DFT results

* CdNaSb (space group F-43m): r2SCAN unit cell volume (12 atoms) 334.1 Å³
* Cu3Mg2Ge (space group R-3m): SG4 unit cell volume (hexagonal axes, 18 atoms) 260.3 Å³
* ZnCd6S2Se5 (space group R3m): PET-OMat-S (machine-learned potential) unit cell volume (hexagonal axes, Z = 3) 1172 Å³, volume per atom 27.89 Å³
* TaNa3Se2Po2 (space group Fmm2): PET-MAD-S 1.6 (machine-learned potential) unit cell volume (32 atoms) 970.6 Å³
* ThTeF2 (space group Pmmn): PBEsol unit cell volume 151.5 Å³, number of atoms in the cell 8, volume per atom 18.94 Å³
* Ni3Au7 (space group C2/m): EAM (force field) unit cell volume 306.4 Å³, number of formula units Z 2, volume per atom 15.32 Å³
* In4Na3KTe8 (space group P422): PET-OMAD-S (machine-learned potential) unit cell volume 492.4 Å³, number of formula units Z 1
* Bi2HfBa (space group R-3m): PET-OMat-S (machine-learned potential) unit cell volume (hexagonal axes) 415.2 Å³, number of atoms in the cell 12
* AgCo2Zr3 (space group P4/mmm): MACE-MPA-0 (machine-learned potential) unit cell volume 105.6 Å³, number of formula units Z 1
* Ga4In6AsP5Sb4 (space group C2): PET-OMat-S (machine-learned potential) unit cell volume 1126 Å³, number of atoms in the cell 40, volume per atom 28.15 Å³
* Ca2Co3Au (space group R-3m): HISS (remark: doubtful) unit cell volume (hexagonal axes) 353.0 Å³, number of formula units Z 3, volume per atom 19.61 Å³
* B2S3 (space group P-6c2): r²SCAN+rVV10 unit cell volume (20 atoms) 433.2 Å³, volume per atom 21.66 Å³
* In3PtBa (space group I4mm): r2SCAN unit cell volume 270.1 Å³, number of atoms in the cell 10
* Sn2Si8GeC (space group Cm): B3LYP unit cell volume 509.7 Å³, number of atoms in the cell 24
* GeTiSe4 (space group Cmmm): PBE unit cell volume 285.3 Å³, number of atoms in the cell 12
* CuSiO2F2 (space group Cmcm): r2SCAN unit cell volume (24 atoms) 287.5 Å³
* NiSi3P4 (space group P-43m): PBE unit cell volume 141.7 Å³, number of atoms in the cell 8, volume per atom 17.71 Å³
* zinc-blende MgSe (space group F-43m): r2SCAN unit cell volume 209.5 Å³, number of formula units Z 4
* Zr2Y2O2N2I3F (space group P21/m): r²SCAN+rVV10 unit cell volume (Z = 2) 504.7 Å³
* CuBaGe2 (space group Cmcm): PBEsol unit cell volume (16 atoms) 350.6 Å³, volume per atom 21.91 Å³
* Au2K3Br5 (space group I4/mmm): PBEsol unit cell volume 577.7 Å³, number of atoms in the cell 20
* PdTiSi (space group P-62m): r2SCAN unit cell volume 133.1 Å³, number of atoms in the cell 9
* AgBC4P2N2 (space group Cmm2): MS0 unit cell volume 449.6 Å³, number of formula units Z 2
* WOF4 (space group I4): r²SCAN+rVV10 unit cell volume 157.8 Å³, number of atoms in the cell 12, volume per atom 13.15 Å³
* MoW2NbSe8 (space group Pmm2): PBE+D3(BJ) unit cell volume 240.9 Å³, number of formula units Z 1
* As3P (space group P-1): r²SCAN+D3(BJ) unit cell volume 179.6 Å³, number of formula units Z 2
* SnCd3Te (space group P3m1): r²SCAN+rVV10 unit cell volume 138.2 Å³, number of atoms in the cell 5, volume per atom 27.64 Å³
* LuCo3Be2 (space group P6/mmm): PBEsol unit cell volume (6 atoms) 69.24 Å³
* GaCoZr (space group P-62m): r2SCAN unit cell volume 139.3 Å³, number of atoms in the cell 9, volume per atom 15.48 Å³
* W3Si4 (space group I4/mmm): r2SCAN unit cell volume 192.4 Å³, number of formula units Z 2
* ordered Rb2Te0.5Se0.5 (space group P4/mmm): r²SCAN+rVV10 unit cell volume (6 atoms) 279.9 Å³, volume per atom 46.64 Å³
* Pb2Ag2Y (space group I4/mmm): PBEsol unit cell volume (Z = 2) 244.3 Å³